First-principles data

compound  space group  method  electronic density of states at the Fermi level N(EF) [per eV per atom]
Hf3Pd4Sb4  Pm  r²SCAN  0.14
Sc6Rh5Ga  Immm  r²SCAN  0.46